UMn2N (#129) was studied in r2SCAN+rVV10, where its magnetic moment equals 2.81 μB per formula unit.
Within GGA-PBEsol, Mn3V9Si4 (Pm-3m) (remark: doubtful) is found to have a net moment of 0.41 μB per formula unit.
Within r2SCAN+rVV10, silver hexafluoroantimonate(V) (AgSbF6) (#148) is found to have a total magnetic moment of 0.00 μB/formula unit.
Pt6ZnIn (P4/mmm) was studied in r²SCAN, where its magnetic moment equals 0.00 μB per formula unit.
Cr2BS4 (#227) was studied in GGA-PBE, where its net moment equals 0.00 μB per formula unit.
Within r2SCAN+U+rVV10, LiAgMnI4 (#82) is found to have a magnetic moment of 5.00 μB per formula unit.
RbNa2P (#59) was studied in r2SCAN+rVV10, where its total magnetic moment equals 0.00 μB/formula unit.
Within r²SCAN, MnGaN2 (P-4m2) is found to have a total magnetic moment of 4.0 μB per formula unit.
FeAl2 (#69) was studied in optB86b-vdW+SOC, where its total spin moment equals 0.00 μB per formula unit.
PtCr2O8 (#12) was studied in r2SCAN+rVV10, where its magnetic moment per formula unit equals 0.00 μB.
TaNi (P4/nmm) was studied in r²SCAN, where its total magnetic moment per formula unit equals 0.00 μB.
Within GGA-PBE, Tl2PtHfS4 (#140) is found to have a magnetic moment of 0.00 μB per formula unit.